{"compound": "rhombohedral CuGeAsS", "space_group": "R3m", "method": "r²SCAN", "volume of the conventional unit cell (hexagonal axes) [Å³]": 240.6, "number of atoms in the cell": 12, "volume per atom [Å³]": 20.05}
{"compound": "monoclinic In(SeO₄)(OH)", "space_group": "P2₁/c", "method": "HSE06+D3", "unit cell volume [Å³]": 379.5, "number of atoms in the cell": 32}
{"compound": "rhombohedral rubidium chromium selenide (RbCrSe₂)", "space_group": "R3m", "method": "GGA-PBEsol", "unit cell volume (hexagonal axes) [Å³]": 287.0, "number of atoms in the cell": 12}
{"compound": "willemite-II Si₃N₄", "method": "non-SCC DFTB (tight binding)", "volume of the unit cell [Å³]": 266.3, "number of formula units Z": 4}
{"compound": "orthorhombic Na₃B₃O₅(OH)₂", "space_group": "Pnma", "method": "r²SCAN", "unit cell volume (60 atoms) [Å³]": 600.6}
{"compound": "tetragonal magnesium calcium rhodium germanide (MgCaRh₂Ge₂)", "space_group": "P4mm", "method": "DFT-LDA", "unit cell volume (Z = 1) [Å³]": 107.8}
{"compound": "CdGe2I6", "space_group": "R-3", "method": "r²SCAN+rVV10", "volume of the unit cell (hexagonal axes) [Å³]": 963.6, "number of formula units Z": 3}
{"compound": "Rb2ZnH4", "space_group": "Pnma", "method": "r²SCAN", "unit cell volume [Å³]": 515.2, "number of atoms in the cell": 28}
{"compound": "hexagonal sodium niobium sulfide (NaNbS₂)", "space_group": "P6₃/mmc", "method": "LAK", "unit cell volume (8 atoms) [Å³]": 146.6}
{"compound": "monoclinic Na₂Si₆O₁₃", "space_group": "P2₁/c", "method": "r²SCAN", "unit-cell volume (Z = 2) [Å³]": 595.6}
{"compound": "WC-type ZrSe", "space_group": "P-6m2", "method": "r²SCAN", "volume of the unit cell [Å³]": 40.24, "number of atoms in the cell": 2}
{"compound": "trigonal lithium lanthanum cadmium arsenide (LiLaCdAs₂)", "space_group": "P3̄m1", "method": "r²SCAN", "volume of the conventional unit cell (10 atoms) [Å³]": 241.1}
{"compound": "rhombohedral indium aluminum oxide (InAlO₃)", "space_group": "R3̄", "method": "DFT-LDA", "unit cell volume (hexagonal axes, Z = 6) [Å³]": 305.7}
{"compound": "TiTa", "space_group": "Cmmm", "method": "GGA-PBE", "conventional cell volume [Å³]": 70.69, "number of atoms in the cell": 4, "volume per atom [Å³]": 17.67}
{"compound": "cubic copper fluoride (CuF₂)", "space_group": "Pa3̄", "method": "PET-OMat-S (machine-learned potential)", "conventional cell volume (12 atoms) [Å³]": 128.1}
{"compound": "KLiTe", "space_group": "P4/nmm", "method": "PET-OMat-S (machine-learned potential)", "unit-cell volume [Å³]": 182.6, "number of atoms in the cell": 6}
{"compound": "rhombohedral ZnSnPAs", "space_group": "R3m", "method": "r²SCAN", "cell volume V (hexagonal axes, 12 atoms) [Å³]": 287.5, "volume per atom [Å³]": 23.96}
{"compound": "hexagonal Mg₃Pd₂AuGa₃ intermetallic", "space_group": "P6̄2m", "method": "r²SCAN", "unit cell volume [Å³]": 151.3, "number of atoms in the cell": 9}
{"compound": "orthorhombic CuNiSn₈ intermetallic", "space_group": "C222", "method": "r²SCAN", "volume of the unit cell (20 atoms) [Å³]": 467.0}
{"compound": "α-PbO₂", "method": "SCAN", "volume of the unit cell [Å³]": 165.4, "number of formula units Z": 4}
{"compound": "KLi2Sb", "space_group": "Amm2", "method": "DFT-LDA", "unit cell volume [Å³]": 216.5, "number of atoms in the cell": 8}
{"compound": "KO₃Cl phase II", "space_group": "R3m", "method": "r²SCAN", "unit cell volume (hexagonal axes) [Å³]": 242.9, "number of formula units Z": 3}
{"compound": "Hf3TiO8", "space_group": "Pmm2", "method": "r²SCAN+D3(BJ)", "volume of the conventional unit cell [Å³]": 128.8, "number of atoms in the cell": 12}
{"compound": "orthorhombic IrCo₃ intermetallic", "space_group": "Cmmm", "method": "RPBE", "unit cell volume (8 atoms) [Å³]": 98.42}